Simulation summary

- MnIr2 in Cmmm, +2.4% uniaxial strain along [010]: GGA-PBEsol volume per atom 13.4 Å³/atom
- rhombohedral EuOF: r²SCAN shear modulus μ 61.3 GPa, Young's modulus 159 GPa, ν 0.30, mass density 7.37 g cm⁻³, inverse volume compressibility 129 GPa, elastic anisotropy (universal index) 0.27 [experimental value: EuOF (phase not stated): density = 7.37 g/cm³]
- Na2ZnS2 in Ibam: HSE volume per atom 21.3 Å³/atom
- AsSCl in P21/c: r²SCAN+rVV10 energy separation ΔE to the next valence band 0.34 eV
- ikunolite (Bi4S3) in R-3m, P_{S} (6-fold site), 1 in 12: vdW-DF2 (remark: doubtful: it includes the strain energy of another functional's geometry) substitutional energy 1.46 eV
- TiHf3S6Se2 in R-3m: HSE (remark: doubtful: it includes the strain energy of another functional's geometry) formation energy from the elements -1.59 eV/atom
- Sc4MnRh5 in P4/mmm: r²SCAN interband ε_2 at 3 eV 8.5, interband ε_2 at 5 eV 13
- SnGeS2Se2 in Cm, +1% biaxial strain in the (100) plane: HSE06+D3 theoretical direct band gap 1.362 eV, directionally averaged hole effective mass (harmonic mean) 0.560 m0, E_strained − E_unstrained 2.273 meV/atom, average in-plane stress (σ_xx + σ_yy)/2 (tensile > 0) 1.555 GPa
- K2CdSnS4 (100) surface in I-4, 18.1 Å film: HISS theoretical band gap 3.36 eV [experimental value: bulk K2CdSnS4 (monoclinic): band gap = 2.2 eV]
- Ti5In in Cmmm: r²SCAN shear modulus μ 51 GPa, Young's modulus 132 GPa
- CdTaNi2 in P4/mmm: GGA-PBEsol C13 104.7 GPa, C33 203.6 GPa, C44 57.41 GPa, ν (Hill average) 0.331, longitudinal sound velocity v_l (polycrystalline) 4.401 km s⁻¹, speed of sound (shear waves, polycrystal) 2.211 km s⁻¹
- Ca5Al2Si3O14 in C2/c, (010) surface, ending in 2 O (out of 8 O) over 6 O (out of 8 O) and Ca: r²SCAN depth of empty surface states below the conduction band minimum 0.85 eV, tensile surface stress τ averaged over in-plane directions 0.9 N/m
- PdIn contact to AlGaN2(0001): r²SCAN interfacial energy 1.55 J/m2
- TiGe2 in P6222: r²SCAN shear modulus μ 98.4 GPa, Young's modulus 234 GPa, ν 0.19, mass density 6.77 g cm⁻³, inverse volume compressibility 124 GPa, elastic anisotropy (universal index) 0.18 [experimental value: TiGe2 (TiSi2 type, Fddd): density = 6.69 g/cm³ (X-ray)]
- BaBi2S2O4 in C2: GGA-PBEsol volume per atom 20.1 Å³/atom
- La2ScCrS6 in P21/c: r²SCAN Pugh's ductility index (B/G) 2.03, longitudinal sound velocity v_L 5.62 km s⁻¹, v_t 3.07 km s⁻¹, mean sound speed 3.42 km s⁻¹, Debye temperature θ_D 365 K, minimum lattice thermal conductivity κ_min 0.84 W/m·K
- ErAu3 in Pmmn: r²SCAN N_5d(E_F) of Er in states/(eV·Er atom) 0.54, N_5d(E_F) of Au in states/(eV·Au atom) 0.056
- N0.5714Si0.4286 glass, N_{i}, mean over sites: HSE (remark: this method failed its lab check in oxides; a learned potential made the glass) transition level ε(2-/3-) measured from the VBM 2.27 eV, transition level ε(2-/3-) measured down from the CBM 1.94 eV, transition level ε(+/-) measured from the VBM 1.06 eV, transition level ε(+/-) measured down from the CBM 3.15 eV, transition level ε(-/3-) measured from the VBM 2.56 eV, transition level ε(-/3-) measured down from the CBM 1.65 eV
- CaMo2Al20 in Fd-3m: r²SCAN shear modulus μ 56.1 GPa, Young's modulus 142 GPa
- CoAsS in Pmn21: HSE06 + spin-orbit coupling n_i at 600 K 2.7e+16 cm⁻³, n_i at 900 K 7.8e+17 cm⁻³
- CsRbH2S2 in Pm, +1.5% biaxial strain in the (100) plane: HISS wavenumber of the lowest-lying optical phonon at the Brillouin zone centre (negative if imaginary) 33.40 1/cm
- NaAuO2 in Cmcm, at 300 K: r²SCAN lattice thermal conductivity along the a axis within a single 100 nm grain 1.6 W/m·K, b-axis κ_ph within one 100 nm crystallite 1.9 W/m·K, κ_L along c in a single 100 nm grain 12 W/m·K
- CaLaPt4Sn2 in P-6m2: r²SCAN magnitude of the La quadrupole coupling constant 41.1 MHz, highest ν_NQR(La) 8.81 MHz, electric field gradient (EFG) V_zz at tin nuclei 15.5 ×10²¹ V/m², electric field gradient asymmetry η at the tin nucleus 0.00
- BaInGe2Se6 in C2/c: r²SCAN+rVV10 mean Bader charge on barium atoms 1.49 e, mean Bader charge on indium atoms 1.18 e, mean Bader charge on germanium atoms 0.92 e, mean Bader charge on selenium atoms -0.75 e
- C26H32B2N2P2 in P-1: r²SCAN+rVV10 electric field gradient (EFG) V_zz at boron nuclei 1.05 ×10²¹ V/m², electric field gradient asymmetry η at the boron nucleus 0.05, magnitude of the B quadrupole coupling constant 1.03 MHz, highest ν_NQR(B) 0.515 MHz, electric field gradient (EFG) V_zz at phosphorus nuclei -8.31 ×10²¹ V/m², electric field gradient asymmetry η at the phosphorus nucleus 0.07
- CuMgInTe3 in Cm, Zn_{In}: r²SCAN+rVV10 with HSE06 band edges transition level ε(0/-) measured from the VBM 0.23 eV, transition level ε(0/-) measured down from the CBM 1.19 eV
- Sr3Ge2Sb4 in P21/c: r²SCAN formation energy from the elements -0.77 eV/atom
- MgCdSeS in R3m, at 300 K: r²SCAN+rVV10 median mean free path of heat carriers 27 nm, κ-weighted median phonon speed 2.3 km s⁻¹, median relaxation time of heat-carrying phonons 16 ps
- Ag5Se in Cmmm: r²SCAN formation energy from the elements -0.02 eV/atom
- Sn5Ge4Si in Imm2, at 6 GPa: r²SCAN wavenumber of the lowest-lying optical phonon at the Brillouin zone centre (negative if imaginary) 27.32 1/cm
- CoP3 in Im-3: GGA-PBE formation energy from the elements -0.54 eV/atom [experimental value: formation enthalpy = -64 kcal/mol (298 K)]
- Ba2Pt2Cu in Immm: r²SCAN shear modulus μ 23.2 GPa, Young's modulus 62.0 GPa, ν 0.33, mass density 9.63 g cm⁻³, inverse volume compressibility 61.9 GPa, elastic anisotropy (universal index) 0.55